Computed values

| Compound | Space group | Case | Method | Computed electronic band gap [eV] | lab value |
|---|---|---|---|---|---|
| trigonal PaCrYO$_{6}$ | P312, trigonal | - | HSE06 | 2.08 | - |
| tetragonal Pt$_{2}$Zr$_{2}$Sc | P4/mbm, tetragonal | - | r2SCAN | 0.00 | - |
| WMoTe2Se2 | P3m1 | - | r2SCAN+rVV10 | 0.42 | - |
| tetragonal Bi$_{7}$PbO$_{8}$Cl$_{8}$ | P4mm, tetragonal | - | HSE06+D3 | 0.71 | - |
| Cs2AgCuCl4 | Fddd | - | HSE06 | 3.65 | - |
| orthorhombic Ag$_{4}$Au$_{3}$Sr$_{2}$ | Fmmm, orthorhombic | +1.5% uniaxial deformation along [001] | HISS | 0.00 | - |
| monoclinic CuBeSeTe | Cc, monoclinic | - | vdW-DF-cx | 0.00 | - |
| Sr6Sb2AsBr3 | C2/m | - | DD-RSH-CAM+SOC | 2.03 | - |
| Ba4AgYO6 | Cmcm | at 20 GPa | MS-B86bl | 1.54 | - |
| tetragonal Bi$_{2}$YO$_{4}$F | P4/mmm, tetragonal | - | HSE06 | 2.31 | - |
| trigonal Mn$_{2}$AgTl$_{3}$Cl$_{8}$ | P$\bar{3}$m1, trigonal | - | HSE06 | 4.21 | - |
| monoclinic InBa$_{4}$I$_{2}$Br | P2/m, monoclinic | - | HSE06 | 0.00 | - |
| hexagonal Zn$_{3}$Au | P6$_{3}$/mmc, hexagonal | - | r2SCAN | 0.00 | Zn3Au (primitive cubic, Pm-3n): band gap = 0 eV (a metal, no gap) |
| hexagonal NbCuS$_{2}$ | P6$_{3}$/mmc, hexagonal | - | HSE06 | 0.50 | - |
| ZnSnSbAs | Cc | - | r2SCAN+rVV10 | 0.18 | - |
| hexagonal V$_{3}$Bi$_{2}$S$_{6}$ | P6$_{3}$/mcm, hexagonal | - | HSE06 | 0.00 | - |